* Ga3AlPAs3 [Pmm2], +1.5% uniaxial strain along [010], other dimensions held: r2SCAN meta-GGA mean nearest-neighbour distance 2.434 angstrom, shortest As–neighbor distance in the first coordination shell 2.452 angstrom, first-shell As bond distance (max.) 2.464 angstrom
* Ca4AlSn3 [I4/mcm], (101) surface, 13.3 Å film: r2SCAN meta-GGA mean nearest-neighbour distance 3.015 angstrom, slab thickness between the outermost nuclei 11.91 angstrom, min. internuclear distance 2.652 angstrom
* Sn4CdTe5 [I4], keeping the Sn4GeTe5 lattice: DFT (PBEsol) mean nearest-neighbour distance 3.057 angstrom, average distance from the Cd site to its 6 nearest neighbors 3.055 angstrom
* LiSb3O4F2 [Amm2]: HSE06 hybrid DFT mean nearest-neighbour distance 2.115 angstrom, unit cell dimension a 5.164 angstrom, b 5.170 angstrom